a CaGaP(110) slab [No. 129] was studied in r²SCAN, where its WF equals 4.19 eV.
a L10 iron palladium(101) slab [No. 123] was studied in r²SCAN, where its WF equals 4.61 eV.